Computed values

YbCuGe (P63/mmc) by r2SCAN meta-GGA => density 8.94 g/cm³, cohesive energy 3.88 eV/atom, states at Fermi level 1.58 per eV per atom; vs observed: YbCuGe (hexagonal): density = 9.49 g/cm³ (298 K)
LTB (C2) by r2SCAN meta-GGA => density 2.99 g/cm³, energy above competing phases 62 meV/atom, cohesive energy 6.20 eV/atom; vs observed: Li2B4O7 (I41cd): density = 2.44 g/cm³ (single crystal)
FrCs3Cl4 (Pm-3m) by r²SCAN+rVV10 => density 3.75 g/cm³, energy above competing phases 43 meV/atom
SmSCl (Pmmn) by DFT (PBE) => density 3.77 g/cm³, energy above competing phases 22 meV/atom
BaCa2I6 (P-31m) by r²SCAN+rVV10 => density 4.03 g/cm³, energy above competing phases 51 meV/atom, cohesive energy 3.59 eV/atom
KBe4As3 (R-3m), no spin by r2SCAN meta-GGA => density 3.59 g/cm³, cohesive energy 3.39 eV/atom
CoMnSe2 (Pc) by r²SCAN+rVV10 => density 5.12 g/cm³, energy above competing phases 93 meV/atom, cohesive energy 3.99 eV/atom
CaFe2O4 (Pnma) by r²SCAN+U => density 4.80 g/cm³, energy above competing phases -8 meV/atom; vs observed: density = 4.68 g/cm³
LaLuCd2 (Fm-3m) by r2SCAN meta-GGA => density 8.12 g/cm³, energy above competing phases 23 meV/atom, cohesive energy 2.93 eV/atom, states at Fermi level 0.92 per eV per atom
cubic spinel cobalt ferrite by r²SCAN+rVV10 => density 5.33 g/cm³, cohesive energy 5.30 eV/atom, states at Fermi level 0.29 per eV per atom; vs observed: density = 5.29 g/cm³ (spinel, X-ray density)
KIrGe4 (I4/mcm) by r2SCAN meta-GGA => density 6.16 g/cm³, energy above competing phases 57 meV/atom, cohesive energy 4.09 eV/atom, states at Fermi level 0.10 per eV per atom
NaTl-type LiZn (Fd-3m) by r2SCAN meta-GGA => density 4.24 g/cm³, cohesive energy 1.73 eV/atom, states at Fermi level 0.29 per eV per atom
Na2Hf2Sb2O (I4/mmm) by r2SCAN meta-GGA => density 6.95 g/cm³, cohesive energy 4.51 eV/atom, states at Fermi level 0.42 per eV per atom
Hg3TaF6 (P-31m) by rev-vdW-DF2 => density 8.58 g/cm³, states at Fermi level 0.09 per eV per atom
BiPtTe (P213) by r2SCAN meta-GGA => density 11.62 g/cm³, energy above competing phases -12 meV/atom, cohesive energy 3.78 eV/atom, states at Fermi level 0.47 per eV per atom; vs observed: BiPtTe (maslovite, Pa-3): density = 11.81 g/cm³
CuNiO2 (C2) by r2SCAN meta-GGA => density 6.80 g/cm³, energy above competing phases 37 meV/atom, cohesive energy 4.48 eV/atom